Simulation summary

Crystal, Space group, Functional, Remark, Bulk-to-shear modulus ratio, Longitudinal speed of sound [km/s], Transverse sound velocity [km/s], Average sound velocity [km/s], TD [K], Theoretical minimum κL [W m⁻¹ K⁻¹]
Y₃ScSi₂C, No. 71, r2SCAN meta-GGA, "metallic, and in good metals electrons carry most of the heat", 1.40, 6.46, 3.91, 4.32, 459, 1.0